First-principles data

Crystal	Symmetry	System	Method	Result
orthorhombic Na<sub>2</sub>SrZnSb<sub>2</sub> (sodium strontium zinc antimonide)	Pmc2<sub>1</sub>	-	HSE	computed band-gap energy 0.60 eV
monoclinic Ba<sub>2</sub>Mg<sub>4</sub>BiAs<sub>3</sub> (barium magnesium bismuth arsenide)	Cm	-	GGA-PBEsol	density 4.764 g/cm3; ⟨d<sub>NN</sub>⟩ 2.838 Å; cell parameter a 17.46 Å; cell parameter along the b axis 4.561 Å; c-axis length 7.901 Å; β angle of the conventional unit cell 116.8 °
tetragonal Ta<sub>2</sub>WB<sub>2</sub> (tantalum tungsten boride)	P4/mbm	-	GGA-PBE	density 15.31 g/cm3; energy above the lowest-energy combination of other phases -17 meV atom⁻¹; cohesive energy per atom 8.11 eV/atom; total density of states (TDOS) at E<sub>F</sub> 0.21 per eV per atom
monoclinic lead(II) thiocyanate	C2/c, no. 15	gap: own, wavelength: 589, thickness: 500	r2SCAN with independent particles and r2SCAN's gap, at long wavelengths	long-wavelength refractive index (IPA) 2.36; long-wavelength birefringence in the independent-particle approximation 0.681
antifluorite dirubidium sulfide	Fm-3m	-1.6% biaxial strain in the (001) plane	GGA-PBE	computed band-gap energy 2.15 eV
orthorhombic LiSr<sub>2</sub>AgSb<sub>2</sub> (lithium strontium silver antimonide)	Pmmn	-	r²SCAN	enthalpy of formation -1.01 eV/atom
orthorhombic KBaInI<sub>4</sub> (potassium barium indium iodide)	I2<sub>1</sub>2<sub>1</sub>2<sub>1</sub>	-	r2SCAN+rVV10	net magnetic moment μ 0.00 Bohr magnetons per atom
AuAlGeSe4	C2	-	HSE	computed lowest direct bandgap 2.09 eV; computed fundamental gap including spin–orbit effects 2.05 eV